Simulation summary

At the r2SCAN+rVV10 level, C8H10Br2MnN4O2 [C2/c] shows an average manganese spin moment with its induced spin polarisation included of 5 μB.

According to r²SCAN, TaV<sub>4</sub>Sb<sub>4</sub> [I4/m] has an average vanadium spin moment with its induced spin polarisation included of 1.36 μB.

According to r²SCAN, TiVMoMn [P4mm] has an average vanadium spin moment with its induced spin polarisation included of 0.99 μB and an average manganese spin moment with its induced spin polarisation included of 2.47 μB.

According to r2SCAN+U, AlVO3 [Pnma] has an average vanadium spin moment with its induced spin polarisation included of 2 μB.

According to r²SCAN, Mg<sub>2</sub>AlCr<sub>3</sub>S<sub>8</sub> [R-3m] has an average chromium spin moment with its induced spin polarisation included of 3 μB.

According to r2SCAN+U+rVV10, C<sub>10</sub>H<sub>20</sub>MnO<sub>12</sub> [P-1] has an average manganese spin moment with its induced spin polarisation included of 5 μB.

According to r²SCAN, Gd<sub>6</sub>PoO<sub>12</sub> [R-3] has an average gadolinium spin moment with its induced spin polarisation included of 7 μB.

According to r2SCAN+rVV10, RbBaMnS<sub>4</sub> [P2<sub>1</sub>/m] has an average manganese spin moment with its induced spin polarisation included of 2 μB.

According to r2SCAN+rVV10, monoclinic CH₃CoNa₃O₇P₂ [#11] has an average cobalt spin moment with its induced spin polarisation included of 3 μB.

At the r²SCAN level, CrPTe [P2<sub>1</sub>3] shows an average chromium spin moment with its induced spin polarisation included of 3 μB.

According to r²SCAN, V<sub>2</sub>RhPd<sub>2</sub> [I4/mmm] (remark: The state that began with all its spins parallel has lost its moments, and lies 23 meV per spin above this order in r2SCAN, which is far less than parallel spins do in the model. So its spins don't follow the model, and none of these values can be relied on) has an average vanadium spin moment with its induced spin polarisation included of 0.85 μB.

According to r2SCAN+U, FeGaTeO<sub>6</sub> [P-31c] has an average iron spin moment with its induced spin polarisation included of 5 μB.

At the r²SCAN level, GdNbO4 [P2/c] shows an average gadolinium spin moment with its induced spin polarisation included of 7 μB.

According to r²SCAN, SrYMnS<sub>4</sub> [P-1] has an average manganese spin moment with its induced spin polarisation included of 3.95 μB.

At the r²SCAN level, double perovskite LiPr<sub>2</sub>OsO<sub>6</sub> shows an average osmium spin moment with its induced spin polarisation included of 3 μB.

At the r²SCAN level, AgPd(SO<sub>4</sub>)<sub>2</sub> [P-1] shows an average palladium spin moment with its induced spin polarisation included of 1 μB.

At the r2SCAN+U level, LiAc3Cr2O9 [C2] (remark: Some of its fitted couplings may be false, so none of these values can be relied on) shows an average chromium spin moment with its induced spin polarisation included of 2 μB.

At the r2SCAN+U+rVV10 level, CrF5 [Pbcm] shows an average chromium spin moment with its induced spin polarisation included of 1 μB.

According to r²SCAN, CaCrIrO6 [P-31c] has an average chromium spin moment with its induced spin polarisation included of 1.56 μB and an average iridium spin moment with its induced spin polarisation included of 2.17 μB.

At the r2SCAN+U level, Cu2Sc2Ge4O13 [P21/m] shows an average copper spin moment with its induced spin polarisation included of 1 μB.

At the r2SCAN+U level, EuMgNiH<sub>4</sub> [P2<sub>1</sub>3] shows an average europium spin moment with its induced spin polarisation included of 7 μB.

At the r2SCAN+U level, MnInTaO<sub>6</sub> [P4<sub>2</sub>nm] shows an average manganese spin moment with its induced spin polarisation included of 3 μB.

At the r²SCAN level, Cu<sub>2</sub>MnTiS<sub>4</sub> [I-42m] shows an average manganese spin moment with its induced spin polarisation included of 5 μB.

According to r²SCAN, Ni6RuPt [P4/mmm] has an average ruthenium spin moment with its induced spin polarisation included of 1.71 μB and an average platinum spin moment with its induced spin polarisation included of 0.26 μB.

At the r²SCAN level, Ra<sub>2</sub>GdNbO<sub>6</sub> [Fm-3m] shows an average gadolinium spin moment with its induced spin polarisation included of 7 μB.

At the r2SCAN+U level, MgFeGe<sub>2</sub>O<sub>6</sub> [C2/c] shows an average iron spin moment with its induced spin polarisation included of 4 μB.

At the r2SCAN+U level, Cs<sub>2</sub>RbWF<sub>6</sub> [Fm-3m] shows an average tungsten spin moment with its induced spin polarisation included of 3 μB.

At the r²SCAN level, monoclinic OsRbCs₂O₄ [C2, #5] shows an average osmium spin moment with its induced spin polarisation included of 1 μB.

According to r2SCAN+U, La<sub>2</sub>ZnCrO<sub>6</sub> [P-1] has an average chromium spin moment with its induced spin polarisation included of 2 μB.

According to r²SCAN, V<sub>2</sub>PtGe [P4/mmm] (remark: The state that began with all its spins parallel has lost its moments, and lies 148 meV per spin above this order in r2SCAN, which is far less than parallel spins do in the model. So its spins don't follow the model, and none of these values can be relied on) has an average vanadium spin moment with its induced spin polarisation included of 1.6 μB.

At the r2SCAN+rVV10 level, RbOsH<sub>2</sub>Cl<sub>8</sub> [P-1] shows an average osmium spin moment with its induced spin polarisation included of 3 μB.

According to r2SCAN+rVV10, GdScCCl<sub>2</sub> [P3m1] has an average gadolinium spin moment with its induced spin polarisation included of 7 μB.